Simulation summary

ZrW2MoSe8 (Pmm2) was studied in GFN1-xTB (tight binding) (remark: doubtful: it relaxed to a cell whose proportions differ from the given one's by over 8%), where its unit cell volume equals 243.1 Å³ and its number of atoms in the cell equals 12.
rhombohedral Zr3TiS8 (R-3m, no. 166) was studied in PET-OMat-S (machine-learned potential), where its unit cell volume (hexagonal axes) equals 821.8 Å³ and its number of formula units Z equals 3.
rhombohedral TlScS2 (R-3m, no. 166) was studied in PBEsol, where its unit cell volume (hexagonal axes, 12 atoms) equals 266.4 Å³.
hexagonal WTaS4 (P-6m2, no. 187) was studied in r2SCAN+rVV10, where its unit cell volume equals 112.9 Å³, its number of formula units Z equals 1 and its volume per atom equals 18.82 Å³.
Within r²SCAN, monoclinic Nb3Hf2C2N3 (C2/m, no. 12) is found to have a unit cell volume of 228.1 Å³ and a number of formula units Z of 2.
Within r2SCAN+D3(BJ), InB7N8 (Cm) is found to have a unit cell volume of 356.4 Å³ and a number of atoms in the cell of 32.
Within EAM (force field), cubic NiWTi2 (Fm-3m, no. 225) is found to have a unit cell volume (16 atoms) of 252.3 Å³.
Within r2SCAN+rVV10, trigonal GaAgTe2 (P3m1, no. 156) is found to have a unit cell volume of 231.4 Å³ and a number of formula units Z of 2.